First-principles data

compound & symmetry & case & theory & result \\
\hline
Ho$_{6}$CoTe$_{2}$ & P$\bar{6}$2m, hexagonal & neutral vacant Co site (Va$_\text{Co}$), Co-rich regime & r2SCAN+rVV10 & formation energy before geometry optimization 1.12 eV; change in the non-4f part of the net moment -1.3 Bohr magnetons \\
Cu$_{4}$Ge$_{2}$Zr$_{3}$ & No. 189 & neutral zirconium vacancy (V$_{Zr}$), in the zirconium-rich limit & r2SCAN & formation energy before geometry optimization 3.39 eV; net moment change 0.0 Bohr magnetons \\
Zr4MnBi2 & I4/mcm & neutral Zr vacancy, Zr-rich & r2SCAN & formation energy before geometry optimization 2.71 eV; net moment change 1.7 Bohr magnetons \\
B$_{2}$CY & No. 55 & neutral carbon vacancy (V$_{C}$), in the carbon-rich limit & r2SCAN & formation energy before geometry optimization 3.37 eV \\
wurtzite GaN & - & neutral gallium vacancy (V$_{Ga}$), in the gallium-rich limit & r2SCAN & formation energy before geometry optimization 7.97 eV; net moment change 3 Bohr magnetons \\
PtSe & No. 131 & neutral platinum vacancy (V$_{Pt}$), in the platinum-rich limit & r2SCAN & formation energy before geometry optimization 1.82 eV; net moment change 0.0 Bohr magnetons \\
low-temperature Co$_{3}$Sn$_{2}$ & - & neutral cobalt vacancy (V$_{Co}$), Co-rich chemical potential, lattice site 4c, frac. coords. [0.09, 0.25, 0.12] & r2SCAN & formation energy before geometry optimization 0.13 eV \\
C$_{2}$Ho$_{2}$Re & No. 62 & neutral carbon vacancy (V$_{C}$), C-rich chemical potential, lattice site 4c, frac. coords. [0.32, 0.25, 0.05] & r2SCAN & formation energy before geometry optimization 1.82 eV; change in the non-4f part of the net moment 0.0 Bohr magnetons \\
In$_{2}$NSr$_{4}$ & No. 141 & neutral strontium vacancy (V$_{Sr}$), 8e site (0, 0.25, 0.13), under Sr-rich conditions & r2SCAN & formation energy before geometry optimization 3.19 eV \\
N$_{12}$OP$_{6}$Zn$_{4}$ & No. 217 & neutral nitrogen vacancy (V$_{N}$), in the nitrogen-rich limit & r2SCAN & formation energy before geometry optimization 4.22 eV; net moment change 1 Bohr magnetons \\
Nb3Zn3N & Fd-3m & neutral Nb vacancy, Nb-rich & r2SCAN & formation energy before geometry optimization 3.07 eV; net moment change 0.0 Bohr magnetons \\
Al$_{4}$CuIr$_{2}$ & No. 166 & neutral iridium vacancy (V$_{Ir}$), in the iridium-rich limit & r2SCAN & formation energy before geometry optimization 3.23 eV; net moment change 0.0 Bohr magnetons \\